DFT results

PbSrBr4 (space group #12)
functional: DFT (LDA)
volume of the conventional unit cell: 400.5 Å³
number of formula units Z: 2

ZnCuAgAu (space group #216)
functional: DFT-PBEsol
unit-cell volume: 233.5 Å³
number of formula units Z: 4

Pb2TlCsSb2 (space group #164)
functional: r2SCAN+rVV10
unit-cell volume (6 atoms): 216.2 Å³

zinc-blende ZnSe (space group F-43m)
functional: DFT-PBEsol
conventional cell volume: 178.5 Å³
number of formula units Z: 4
volume per atom: 22.31 Å³

Bi2SnNa (space group #123)
functional: DFT-PBEsol
conventional cell volume: 112.6 Å³
number of atoms in the cell: 4

AgSbTe2 (space group #164)
functional: r2SCAN+rVV10
conventional cell volume: 236.6 Å³
number of atoms in the cell: 8

FeCrB (space group #62)
functional: DFT-r2SCAN
unit cell volume: 111.5 Å³
number of atoms in the cell: 12
volume per atom: 9.290 Å³

GaIn2Hg (space group #166)
functional: DFT-r2SCAN
cell volume (hexagonal axes, Z = 3): 289.9 Å³

VSr3AsO8 (space group #160)
functional: r2SCAN+D3(BJ)-ATM
volume of the unit cell (hexagonal axes): 540.1 Å³
number of atoms in the cell: 39

Ge2Si3 (space group #166)
functional: DFT (LDA)
unit-cell volume (hexagonal axes): 612.4 Å³
number of formula units Z: 6

CdCaCs2I6 (space group #164)
functional: DFT-HSE06
volume of the conventional unit cell: 463.9 Å³
number of formula units Z: 1
volume per atom: 46.39 Å³

TiO2 (space group #137)
functional: DFT-PBEsol
cell volume (6 atoms): 58.01 Å³

SrFe4Cm3O12 (space group #6)
functional: r2SCAN+U
volume of the conventional unit cell (20 atoms): 235.4 Å³

InAlCu2Se4 (space group #82)
functional: DFT-r2SCAN
conventional cell volume (16 atoms): 368.8 Å³

PbSnTe2 (space group R3m)
functional: DFT-HSE06
volume of the unit cell (hexagonal axes, 12 atoms): 419.9 Å³

Be3Mg2La4Si5 (space group #38)
functional: DFT-r2SCAN
volume of the conventional unit cell (Z = 2): 584.4 Å³

Nb4Sr2BaO8Te (space group #11)
functional: DFT-r2SCAN
volume of the conventional unit cell (32 atoms): 513.9 Å³

ilmenite-type SnZnO3 (space group #148)
functional: PBE+D3
unit cell volume (hexagonal axes): 356.2 Å³
number of formula units Z: 6
volume per atom: 11.87 Å³

PdRb2I2Br4 (space group #139)
functional: r2SCAN+rVV10
unit-cell volume (Z = 2): 601.2 Å³

ordered Cd0.5Zn0.5S (space group #156)
functional: DFT-PBEsol
unit cell volume: 87.71 Å³
number of atoms in the cell: 4
volume per atom: 21.93 Å³

ordered Nb2Te0.75S0.25 (space group #107)
functional: r2SCAN+D3(BJ)
unit cell volume: 499.0 Å³
number of atoms in the cell: 24

EuAu3In3 (space group Pmmn)
functional: PBE+U
unit cell volume (14 atoms): 338.8 Å³

SnGe2Pb2 (space group #44)
functional: DFT-PBEsol
cell volume V (Z = 4): 642.1 Å³

Cd4Sb3As (space group #7)
functional: r2SCAN+rVV10
unit cell volume: 439.2 Å³
number of formula units Z: 2